[r2SCAN+rVV10, with polar phonons by Feynman's polaron] cubic zinc telluride: m_pol* (large hole polaron) = 0.552 m_e
[GGA-PBEsol] wurtzite CdS (P63mc): lowest ω_opt(Γ) (< 0 if imaginary) = 44.09 cm^-1, directionally averaged lattice thermal conductivity κL at 300 K = 14.05 W/(m·K), basal-plane (⊥ c) lattice thermal conductivity at T = 300 K = 13.85 W/(m·K), c-axis lattice thermal conductivity at 300 K = 14.45 W/(m·K), mean κ_lat of the monoisotopic crystal at T = 300 K = 14.80 W/(m·K) [expt.: thermal conductivity 0.16 W/(cm K) (wurtzite, 298 K), thermal conductivity 14 W/(m K) (greenockite, in the basal plane), thermal conductivity 16 W/(m K) (greenockite, along c)]
[PBEsol+DMFT at 600 K with a fixed double counting] SrCo2H6 (Pmma), double counting: fixed, kelvin: 600: magnetic-ion contribution to the states at the poorer edge of the DMFT gap (0 if there is no gap or a wide band sets it) = 0.0 %
[r²SCAN] Na10Fe2O7 (Cm): net magnetic moment μ = 0.00 μ_B/atom
[GGA-PBEsol] Mg4ReN5 (I4): ΔHf = -0.69 eV per atom
[r²SCAN] NaEuZn3O5 (R3m): density ρ = 5.82 g/cm³, cohesion energy = 4.15 eV per atom
[optB86b-vdW] NaSnN (P63mc): ΔHf = -0.18 eV per atom
[PET-OMAD-S (machine-learned potential)] BaAlGa (P-6m2): lowest ω_opt(Γ) (< 0 if imaginary) = 82.14 cm^-1
[HSE] three-coordinated O vacancy next to Ti and Sc dopants in the polar phase of HfO2 (Δμ(O) = −4.5 eV): vertical trap depth of the first electron = 3.92 eV, Eb = 1.20 eV
[r2SCAN+U] K3Cr4O12 (R3): net magnetic moment μ = 0.00 μ_B/atom
[r²SCAN] Zr2TcCd (P4/mmm): net magnetic moment μ = 0.00 μ_B/atom
[Boltzmann equation in PET-MAD, on a structure that the potential relaxed and DFT didn't] MgAlRhO4 (Imma), temperature: 300: MLIP-BTE fraction of phonon thermal conductivity arising from intermode tunneling at 300 K = 1 %, Γ_4ph/Γ_total of heat-carrying modes (300 K, BTE, ML potential) = 3 %, phonon mean free path at 50% cumulative lattice thermal conductivity at 300 K (BTE, machine-learning potential) = 121.0 nm